Calculated properties

With DFT-r2SCAN, we obtain for Mg2NiGe (P21/m) a formation enthalpy of -0.24 eV atom⁻¹.
Calculations on As3Nb8P5 (Pmm2, No. 25) with optB86b-vdW (remark: doubtful: it includes the strain energy of another functional's geometry) yield a formation enthalpy of -0.91 eV atom⁻¹.
With DFT-r2SCAN, we obtain for Ir2ZnSi (Cmcm) a formation enthalpy of -0.46 eV atom⁻¹.
Calculations on B5NP2Sb2 (R3m, No. 160) with DFT-HSE06 (remark: doubtful: it includes the strain energy of another functional's geometry) yield a formation enthalpy of 0.29 eV atom⁻¹.
With DFT-r2SCAN, we obtain for Ba2Sc2O5 (Ima2) a formation enthalpy of -3.41 eV atom⁻¹.
With r²SCANh, we obtain for AsRb3S3 (P2_13, No. 198) a formation enthalpy of -1.12 eV atom⁻¹.
With SOGGA, we obtain for MnCoTiSi2 (I-4m2) a formation enthalpy of -0.56 eV atom⁻¹.
Calculations on SiS2F5 (C2/m) with DFT-r2SCAN (remark: doubtful: it includes the strain energy of another functional's geometry) yield a formation enthalpy of -2.21 eV atom⁻¹.
With r²SCAN+rVV10, we obtain for a substitutionally disordered alloy of Te0.051W0.949S2 (R3m, No. 160) (remark: The semilocal gap was 0.05 eV narrower at other k-points than at the end members' valleys, so the gap is too wide by about that) a formation enthalpy of -0.81 eV atom⁻¹.
Calculations on AlB2-type lutetium diboride (P6/mmm, No. 191) with optB86b-vdW yield a formation enthalpy of -0.75 eV atom⁻¹.
Calculations on Bi3O6Sc (R-3, No. 148) with r²SCAN+rVV10 yield a formation enthalpy of -1.93 eV atom⁻¹.
Calculations on AuRbS2 (Cmcm, No. 63) with DFT-r2SCAN yield a formation enthalpy of -0.69 eV atom⁻¹.